Task: estimate the Eliashberg theory (on r2SCAN's linear response, with PBEsol's spin-orbit correction) result for PaTh3C4 (space group R-3m) (spin-orbit: if heavy).
Answer: superconducting temperature by isotropic Eliashberg theory in r2SCAN, with any correction for spin-orbit coupling 2.8 K, superconducting temperature by anisotropic Eliashberg theory in r2SCAN, with any correction for spin-orbit coupling 2.5 K, electron-phonon coupling λ 0.53, logarithmic mean energy of the phonons that couple 28.1 meV, Sommerfeld coefficient γ in r2SCAN, with any correction for spin-orbit coupling 9.97 mJ/(mol K²) and London penetration depth without defects in r2SCAN, with any correction for spin-orbit coupling 86 nm

Q: What does isotropic Eliashberg theory in r2SCAN give for 9R lithium?
A: The superconducting temperature by isotropic Eliashberg theory in r2SCAN, with any correction for spin-orbit coupling is 0.2 K.